First-principles data

According to HSE06, Zr-site Bi (Bi_Zr) in a-ZrO₂ (remark: this method failed its lab check; a learned potential made the glass) has a standard deviation over sites of the transition level above valence band (+1/0) of 0.34 eV, a standard deviation over sites of the transition level above valence band (0/-1) of 0.29 eV, a standard deviation over sites of the transition level above valence band (-1/-2) of 0.31 eV and a standard deviation over sites of the transition level above valence band (+1/-1) of 0.31 eV.

At the HSE06 level, an In-site vacancy (V_In) in a-In₂O₃ (remark: this method failed its lab check; a learned potential made the glass) shows a standard deviation over sites of the transition level above valence band (-2/-3) of 0.14 eV and a standard deviation over sites of the transition level above valence band (-1/-3) of 0.13 eV.

At the HSE06 level, Au in an interstitial position (Auᵢ) in a-SiO₂ (remark: this method failed its lab check; a learned potential made the glass; HSE06 spreads holes too much in silica; often metastable) shows a standard deviation over sites of the transition level above valence band (+2/+1) of 0.18 eV.

According to HSE06, Si-site C (C_Si) in a-ZrSiO₄ (remark: this method failed its lab check; a learned potential made the glass; the carrier often lies away from the defect) has a standard deviation over sites of the transition level above valence band (+1/0) of 0.23 eV, a standard deviation over sites of the transition level above valence band (0/-1) of 0.20 eV and a standard deviation over sites of the transition level above valence band (-1/-2) of 0.83 eV.

At the HSE06 level, holes trapped by the film itself in amorphous MgAl2O4 (remark: this method failed its lab check; a learned potential made the glass) shows a standard deviation over sites of the transition level above valence band (+2/+1) of 0.29 eV, a standard deviation over sites of the transition level above valence band (+1/0) of 0.19 eV and a standard deviation over sites of the transition level above valence band (+2/0) of 0.20 eV.

According to HSE06, Sr-site Eu (Eu_Sr) in a-SrTiO₃ (remark: this method failed its lab check; a learned potential made the glass; the carrier often lies away from the defect) has a standard deviation over sites of the transition level above valence band (0/-1) of 0.15 eV.

According to HSE06, P on Al's site in amorphous Zr2Al2O7 (remark: this method failed its lab check; a learned potential made the glass) has a standard deviation over sites of the transition level above valence band (0/-1) of 0.43 eV and a standard deviation over sites of the transition level above valence band (+2/0) of 0.33 eV.